{"compound": "PbInIO₆", "space_group": "P312", "method": "r²SCAN shifted to the HSE06 gap", "refractive index at long wavelengths": 2.02, "electronic permittivity": 4.07, "refractive index at 589 nm": 2.09, "birefringence at long wavelengths": 0.006, "birefringence at 589 nm": 0.003, "Abbe number": 18}